Computed values

- VAlGaO4 (No. 74): r2SCAN+U unit cell volume (28 atoms) 279.7 Å³
- Bi2RbCsH2 (No. 1): r2SCAN (remark: doubtful) unit-cell volume (6 atoms) 214.0 Å³
- cubic BaF2 (No. 225): LDA unit-cell volume (12 atoms) 221.8 Å³
- hawleyite (CdS): Stillinger-Weber (force field) unit cell volume (8 atoms) 198.7 Å³